Calculated properties

With hybrid DFT (HSE06), we obtain for Cd vacancy in Cd3ZnTe4 (I-42m) (site 2a at 0 0 0) a trap level E$_{t}$ − E$_{v}$ (2+/0) of 0.32 eV and a trap depth E$_{c}$ − E$_{t}$ (2+/0) of 1.39 eV. Calculations on Ti on Al's site in wurtzite AlN (P63mc) with hybrid DFT (HSE06) yield a trap level E$_{t}$ − E$_{v}$ (+/0) of 3.53 eV, a donor ionization energy (+/0) of 2.07 eV, an acceptor ionization energy (0/-) of 4.88 eV and a trap depth E$_{c}$ − E$_{t}$ (0/-) of 0.71 eV. Calculations on a Se vacancy defect in ScSbSe$_{3}$ (No. 11) (at (0.4, 0.25, 0.16) on a 2e lattice site) with hybrid DFT (HSE06) (remark: further charges may be stable) yield a trap level E$_{t}$ − E$_{v}$ (2+/0) of 0.22 eV and a trap depth E$_{c}$ − E$_{t}$ (2+/0) of 0.91 eV. With DD-RSH-CAM, we obtain for the Mo interstitial in monoclinic hafnium oxide (No. 14) (remark: further charges may be stable) a trap level E$_{t}$ − E$_{v}$ (3+/2+) of 3.48 eV, a trap depth E$_{c}$ − E$_{t}$ (3+/2+) of 3.39 eV, a trap level E$_{t}$ − E$_{v}$ (2+/+) of 4.10 eV, a trap depth E$_{c}$ − E$_{t}$ (2+/+) of 2.77 eV, a trap level E$_{t}$ − E$_{v}$ (+/0) of 5.19 eV and a donor ionization energy (+/0) of 1.68 eV. Calculations on a Sb self-interstitial in ordered AlSb$_{0.25}$As$_{0.75}$ (No. 215) with r2SCAN+rVV10 with HSE06 band edges (remark: further charges may be stable) yield a trap level E$_{t}$ − E$_{v}$ (3+/+) of 0.20 eV, a trap depth E$_{c}$ − E$_{t}$ (3+/+) of 1.16 eV, a trap level E$_{t}$ − E$_{v}$ (+/-) of 1.06 eV and a trap depth E$_{c}$ − E$_{t}$ (+/-) of 0.30 eV. Calculations on substitutional Ni on the Ge site in GeS$_{2}$ (germanium disulfide) (No. 137) with hybrid DFT (HSE06) (remark: further charges may be stable) yield an acceptor ionization energy (0/-) of 0.86 eV, a trap depth E$_{c}$ − E$_{t}$ (0/-) of 1.40 eV, a trap level E$_{t}$ − E$_{v}$ (-/2-) of 1.40 eV and a trap depth E$_{c}$ − E$_{t}$ (-/2-) of 0.86 eV. With DFT (r2SCAN), we obtain for an O vacancy defect adjacent to substitutional N on the O site in hexagonal lanthanum oxide (remark: N_O–v_O(+6) has rearranged away from the named sites; N_O–v_O(+6) may not be converged; a level of N_O–v_O may be missing) a trap level E$_{t}$ − E$_{v}$ (6+/4+) of 0.73 eV. Calculations on an O-on-Sb antisite in anti-Ruddlesden-Popper Ca$_{4}$Sb$_{2}$O (No. 139) with r2SCAN+rVV10 with HSE06 band edges yield a trap level E$_{t}$ − E$_{v}$ (+/0) of 1.31 eV, a donor ionization energy (+/0) of 0.23 eV, an acceptor ionization energy (0/-) of 1.47 eV and a trap depth E$_{c}$ − E$_{t}$ (0/-) of 0.08 eV. With hybrid DFT (HSE06), we obtain for an O self-interstitial in ordered Hf$_{0.875}$Zr$_{0.125}$O$_{2}$ (No. 1) (remark: further charges may be stable) a trap level E$_{t}$ − E$_{v}$ (+/0) of 0.65 eV, a donor ionization energy (+/0) of 5.26 eV, a trap level E$_{t}$ − E$_{v}$ (0/2-) of 2.30 eV and a trap depth E$_{c}$ − E$_{t}$ (0/2-) of 3.61 eV. Calculations on substitutional Zr on the Lu site in thortveitite-type lutetium pyrosilicate with r2SCAN with HSE06 band edges yield a trap level E$_{t}$ − E$_{v}$ (+/0) of 5.25 eV and a donor ionization energy (+/0) of 1.29 eV. With hybrid DFT (HSE06), we obtain for substitutional Mg on the Ga site in AuGaS$_{2}$ (No. 9) an acceptor ionization energy (0/-) of 0.07 eV and a trap depth E$_{c}$ − E$_{t}$ (0/-) of 2.07 eV. Calculations on a S vacancy defect in LaGaOS$_{2}$ (No. 57) (4d position, fractional coordinates 0.34, 0.51, 0.25) with hybrid DFT (HSE06) (remark: further charges may be stable) yield a trap level E$_{t}$ − E$_{v}$ (2+/0) of 1.62 eV and a trap depth E$_{c}$ − E$_{t}$ (2+/0) of 1.41 eV.